We ran r²SCAN on Ba3Pt3Zn in No. 63 and found that its average Bader volume of Ba is 27.5 Å3, its average Bader volume of Pt is 29.4 Å3 and its average Bader volume of Zn is 19.6 Å3.

When AsIF8 in No. 15 is calculated with r2SCAN+rVV10, the E_above_hull is 40 meV per atom, the cohesive energy is 3.11 eV/atom, the D_calc is 3.78 g/cm3 and the formation energy with SOC is -1.955 eV/atom.